Crystal; Symmetry; Functional; Remark; Result
barium chromate(V); No. 9; r2SCAN+U; -; "C44 36.8 GPa; C55 35.7 GPa; C66 31.0 GPa; C15 -7.4 GPa; C25 6.5 GPa; C35 0.1 GPa"
Ti₃Ni₄As₄; No. 6; DFT-r2SCAN; -; "C11 222 GPa; C12 104 GPa; C13 97.9 GPa; C22 238 GPa; C23 116 GPa; C33 286 GPa"
ZnInAlTeSe₃; No. 1; r2SCAN+rVV10; -; "C44 29.0 GPa; C55 28.8 GPa; C66 35.9 GPa; C14 1.1 GPa; C15 -3.0 GPa; C16 4.9 GPa"
MgMnPd₆; No. 107; DFT-r2SCAN; -; "C11 184 GPa; C12 134 GPa; C13 136 GPa; C33 183 GPa; C44 78.6 GPa; C66 74.4 GPa"
LaMg₄Ag₂; No. 65; DFT-r2SCAN; -; "C11 62.8 GPa; C12 44.7 GPa; C13 42.1 GPa; C22 67.4 GPa; C23 45.1 GPa; C33 61.8 GPa"
Sc₆AsN₂S₃; No. 12; DFT-r2SCAN; -; C46 -6.9 GPa
U₄Al₇Si₅; No. 139; DFT-r2SCAN; -; "C11 164 GPa; C12 43.3 GPa; C13 39.5 GPa; C33 164 GPa; C44 86.0 GPa; C66 86.0 GPa"
strontium magnesium diphosphate; No. 14; DFT-r2SCAN; -; "C11 126 GPa; C12 45.1 GPa; C13 42.2 GPa; C22 148 GPa; C23 37.8 GPa; C33 102 GPa"
Ca₃IrSn₃; No. 12; DFT-r2SCAN; -; "C44 33.8 GPa; C55 31.7 GPa; C66 20.5 GPa; C15 0.1 GPa; C25 3.5 GPa; C35 2.4 GPa"
La4RuSe2S; P2/m; r2SCAN+rVV10; -; "C11 124 GPa; C12 42.4 GPa; C13 53.1 GPa; C22 104 GPa; C23 47.6 GPa; C33 111 GPa"
ordered Sr₀.₂Ca₀.₈Se; No. 12; r2SCAN+rVV10; -; "C44 32.1 GPa; C55 38.2 GPa; C66 46.5 GPa; C15 -4.2 GPa; C25 -8.8 GPa; C35 12.6 GPa"
HoD3-type samarium(III) hydride; -; DFT-r2SCAN; -; "C11 181 GPa; C12 51.9 GPa; C13 17.1 GPa; C33 164 GPa; C44 34.5 GPa; C14 -1.2 GPa"
C₁₅H₁₁NO; No. 2; r2SCAN+rVV10; -; "C44 5.1 GPa; C55 4.0 GPa; C66 4.5 GPa; C14 0.0 GPa; C15 0.4 GPa; C16 0.4 GPa"
Sr₂Fe(PO₄)₃; No. 15; r2SCAN+U; -; "C11 116 GPa; C12 42.3 GPa; C13 23.6 GPa; C22 124 GPa; C23 49.0 GPa; C33 140 GPa"
KAlTe₂; No. 140; r2SCAN+rVV10; -; "C11 38.0 GPa; C12 15.1 GPa; C13 10.8 GPa; C33 69.2 GPa; C44 16.2 GPa; C66 14.1 GPa"
NiPtCuAl; No. 216; DFT-r2SCAN; elastically unstable; "C11 141 GPa; C12 223 GPa; C44 107 GPa"